Simulation summary

## beta-TaON in P21/c
r²SCAN+rVV10 results
unit cell volume (Z = 4): 127.2 Å³

## rhombohedral ZnAlPSe in R3m, rhombohedral
PET-OMAD-S (machine-learned potential) results
unit cell volume (hexagonal axes): 255.3 Å³
number of atoms in the cell: 12